Task: estimate the HSE result for Tl4HoEr3S8 (space group #166) (remark: 4f levels left out).
Answer: calculated band gap with spin-orbit coupling 1.79 eV